Ca2H8PdPt (space group C2/m)
functional: r2SCAN+SOC
unit-cell volume (24 atoms): 258.5 Å³

Mo3S8W (space group Pmm2)
functional: rev-vdW-DF2
conventional cell volume: 215.1 Å³
number of formula units Z: 1

RhAl3 (space group P63/mmc)
functional: r2SCAN meta-GGA
unit cell volume: 121.3 Å³
number of atoms in the cell: 8
volume per atom: 15.16 Å³

Cu2SiSe2Te (space group Imm2)
functional: PET-OMat-S (machine-learned potential)
volume of the conventional unit cell (Z = 2): 275.6 Å³